Within r2SCAN, orthorhombic CuIr₂La₂ [Immm, No. 71] is found to have a hull distance of 32 meV per atom, a cohesive energy of 5.82 eV per atom, a total density of states (TDOS) at E_F of 0.56 per eV per atom, a band-structure Sommerfeld coefficient γ_band of 6.65 mJ/(mol K²), a mass density of 11.27 g/cc and a formation energy with SOC of -0.601 eV per atom.
Within PBEsol+DMFT, Co5Al3 [Im-3m] is found to have a Sommerfeld constant of 203.68 mJ/(mol K²).
Within r2SCAN, Fe13Pt3 [Amm2] is found to have a hull distance of 33 meV per atom, a cohesive energy of 4.99 eV per atom, a total density of states (TDOS) at E_F of 0.53 per eV per atom, a band-structure Sommerfeld coefficient γ_band of 19.8 mJ/(mol K²), a mass density of 10.76 g/cc and a formation energy with SOC of -0.137 eV per atom.
Within PBEsol+DMFT, orthorhombic AuRh₃ [Cmmm, No. 65] is found to have a Sommerfeld constant of 21.780 mJ/(mol K²).
Within r2SCAN+rVV10, orthorhombic Zr₂Se₃S [Pmn2₁, No. 31] is found to have a heat capacity C_v at 50 K of 43.8 J/(mol K), a heat capacity C_v at 100 K of 95.4 J/(mol K), a heat capacity C_v at 200 K of 131.4 J/(mol K), a heat capacity C_v at 298 K of 141.0 J/(mol K), a heat capacity C_v at 600 K of 147.6 J/(mol K) and a heat capacity C_v at 1000 K of 148.8 J/(mol K).
Within r2SCAN, Hf3TaRu2 [P4/mmm] is found to have a hull distance of 52 meV per atom, a cohesive energy of 7.13 eV per atom, a total density of states (TDOS) at E_F of 0.65 per eV per atom, a band-structure Sommerfeld coefficient γ_band of 9.18 mJ/(mol K²), a mass density of 14.22 g/cc and a formation energy with SOC of -0.534 eV per atom.
orthorhombic Fe₂MgY [Pmma, No. 51] was studied in PET-OMat, harmonic, on a structure that the potential relaxed and DFT didn't, where its upper edge divided by lower edge of the lowest-frequency gap in the phonon spectrum computed with a machine-learning force field (1 without a gap) equals 1, its zero-point vibrational energy (ZPVE) from a machine-learning interatomic potential equals 32.1 meV per atom and its vibrational entropy at 298 K from a machine-learning potential equals 128.8 J/(mol K).
Within PBEsol+DMFT, orthorhombic NbTa₂C₃ [Immm, No. 71] is found to have a Sommerfeld constant of 4.422 mJ/(mol K²).